DFT results

Task: estimate the hybrid DFT (HSE06) result for monoclinic Zn3N2 (trizinc dinitride) (space group C2/m).
Answer: conventional cell volume (Z = 6) 331.1 Å³ and volume per atom 11.04 Å³

Q: What does DFT (r2SCAN) give for tetragonal K-Ga-Bi compound KGa2Bi3 (space group P-42_1m)?
A: The conventional cell volume (Z = 2) is 364.6 Å³ and the volume per atom is 30.38 Å³.

Q: What does hybrid DFT (HSE06) give for monoclinic FeTa2O6 (ferrous tantalate) (space group C2/m)?
A: The conventional cell volume is 224.4 Å³, the number of atoms in the cell is 18 and the volume per atom is 12.47 Å³.

Q: What does DFT (PBEsol) give for cubic Pu-Rh compound PuRh3 (space group Pm-3m)?
A: The conventional cell volume is 60.82 Å³, the number of atoms in the cell is 4 and the volume per atom is 15.20 Å³.

Q: What does DFT (r2SCAN) give for trigonal WVCN (space group P3m1)?
A: The conventional cell volume is 77.50 Å³ and the number of formula units Z is 2.

Task: estimate the DFT (r2SCAN) result for rhombohedral Gd-Ir-Be compound Gd2Ir6Be11 (space group R-3m).
Answer: conventional cell volume (hexagonal axes) 690.8 Å³ and number of atoms in the cell 57

Q: What does PET-OMAD-S+D3(BJ) (machine-learned potential) give for orthorhombic Ga4PAs2Sb (space group Amm2)?
A: The conventional cell volume is 362.7 Å³, the number of formula units Z is 2 and the volume per atom is 22.67 Å³.

Task: estimate the rigid-ion Morse (force field) result for zinc-blende magnesia.
Answer: conventional cell volume (8 atoms) 97.00 Å³